DFT results

Task: estimate the r2SCAN meta-GGA result for a random solid solution of Ti$_{0.25}$Ta$_{0.75}$Fe$_2$ (#194).
Answer: average Ti–Ti nearest-neighbor distance 2.93 Å, mean nearest-neighbour Ti–Ta distance 2.97 Å, mean nearest-neighbour Ti–Fe distance 2.84 Å, average Ta–Ta nearest-neighbor distance 2.97 Å and mean nearest-neighbour Ta–Fe distance 2.84 Å

Task: estimate the r2SCAN meta-GGA result for a random alloy of PdTe0.25Sb0.75 (P63/mmc).
Answer: mean nearest-neighbour Pd–Te distance 2.81 Å and mean nearest-neighbour Pd–Sb distance 2.76 Å